First-principles data

hybrid DFT (HSE06) gives monoclinic Fe$_2$Pt$_3$Mn (space group No. 12) (remark: not the ground state) a unit cell volume of 177.2 Å³, a number of atoms in the cell of 12 and a volume per atom of 14.77 Å³.
DFT (r2SCAN) gives orthorhombic AgAu$_5$ (space group No. 38) a unit cell volume (12 atoms) of 210.1 Å³ and a volume per atom of 17.51 Å³.
DFT (r2SCAN) predicts that monoclinic Sn$_5$GeSi$_4$C$_2$ (space group No. 8) has a unit cell volume of 523.5 Å³ and a number of formula units Z of 2.
DFT-PBEsol gives monoclinic PdRuIrNiSi$_8$ (space group No. 10) a unit cell volume (12 atoms) of 176.4 Å³.
PET-OMat-S+D3(BJ) (machine-learned potential) gives orthorhombic SiTe$_2$ (space group No. 72) a unit cell volume of 390.1 Å³, a number of formula units Z of 4 and a volume per atom of 32.50 Å³.
SevenNet-0 (machine-learned potential) predicts that MgAg2Zn6 (space group C2/m) has a unit cell volume of 296.3 Å³ and a number of atoms in the cell of 18.
SevenNet-0 (machine-learned potential) gives rhombohedral KTlBr$_2$ (space group No. 166) a unit cell volume (hexagonal axes, Z = 3) of 459.7 Å³.
MS1 predicts that trigonal SrAg$_2$S$_2$ (space group No. 164) has a unit cell volume (5 atoms) of 112.7 Å³.
DFT (r2SCAN) gives tetragonal TiMnFe$_2$ (space group No. 123) a unit cell volume (4 atoms) of 52.76 Å³.
DFT-PBEsol predicts that LiPdIn2 (space group Fm-3m) has a unit cell volume of 276.6 Å³ and a number of atoms in the cell of 16.
DFT-PBEsol predicts that orthorhombic PbBe$_4$SSe$_4$ (space group No. 44) has a unit cell volume of 388.5 Å³, a number of atoms in the cell of 20 and a volume per atom of 19.43 Å³.
DFT (r2SCAN) gives rhombohedral Ac$_2$AgPO$_2$ (space group No. 160) a unit cell volume (hexagonal axes) of 378.0 Å³ and a number of atoms in the cell of 18.
rev-vdW-DF2 gives monoclinic ZnGeO$_2$ (space group No. 12) a unit cell volume (16 atoms) of 192.1 Å³.
r2SCAN+rVV10 gives triclinic K$_2$SbAsF$_{10}$ (space group No. 1) a unit cell volume (14 atoms) of 213.5 Å³.
GFN1-xTB (tight binding) gives SnSi7C4Ge4 (space group P3m1) a unit cell volume of 271.3 Å³ and a number of formula units Z of 1.
r2SCAN+rVV10 predicts that Cs3Sm2AcTe6 (space group C2/m) has a unit cell volume (Z = 2) of 1007 Å³ and a volume per atom of 41.94 Å³.
DFT (r2SCAN) predicts that tetragonal ScAlN$_2$ (space group No. 129) has a unit cell volume (8 atoms) of 79.79 Å³ and a volume per atom of 9.974 Å³.
DFT-PBEsol gives Ca3HfMoO7 (space group I4mm) a unit cell volume (Z = 2) of 313.6 Å³.
SevenNet-0 (machine-learned potential) predicts that orthorhombic HfSnO$_4$ (space group No. 65) has a unit cell volume of 151.8 Å³ and a number of atoms in the cell of 12.
DFT-PBEsol gives orthorhombic Ta$_2$NiSi$_2$ (space group No. 71) a unit cell volume of 138.3 Å³ and a number of atoms in the cell of 10.
r2SCAN+D3(BJ)-ATM gives rhombohedral Zn$_3$V$_2$O$_8$ (space group No. 166) a unit cell volume (hexagonal axes) of 426.8 Å³ and a number of formula units Z of 3.
DFT-PBEsol predicts that orthorhombic InGaPSb (space group No. 25) has a unit cell volume of 107.1 Å³ and a number of formula units Z of 1.
DFT-PBEsol predicts that orthorhombic La$_2$Ir (space group No. 58) has a unit cell volume (6 atoms) of 192.6 Å³.
r2SCAN+U gives triclinic AgMnO$_3$ (space group No. 2) a unit cell volume (10 atoms) of 112.3 Å³.
PET-OMat-S+D3(BJ) (machine-learned potential) gives tetragonal RbLiSe (space group No. 129) a unit cell volume (6 atoms) of 152.7 Å³.
DFT-PBE predicts that trigonal InAl$_2$As$_3$ (space group No. 156) has a unit cell volume of 152.5 Å³ and a number of formula units Z of 1.
DFT (LDA) gives sphalerite (ZnS) a unit cell volume of 152.3 Å³ and a number of formula units Z of 4.
r2SCAN+D3(BJ)-ATM gives tetragonal LuNaSSe (space group No. 109) a unit cell volume of 354.7 Å³ and a number of formula units Z of 4.
hybrid DFT (HSE06) predicts that ThSi2-type YSi$_2$ (space group No. 141) has a unit cell volume of 229.1 Å³, a number of atoms in the cell of 12 and a volume per atom of 19.10 Å³.
hybrid DFT (HSE06) gives monoclinic Cu$_2$HfS$_2$Se (space group No. 12) a unit cell volume of 486.9 Å³ and a number of atoms in the cell of 24.
DFT (r2SCAN) gives KMgScTe3 (space group Cmcm) a unit cell volume (24 atoms) of 788.2 Å³ and a volume per atom of 32.84 Å³.
DFT-PBEsol gives orthorhombic RhZnSb (space group No. 62) a unit cell volume (Z = 4) of 221.0 Å³.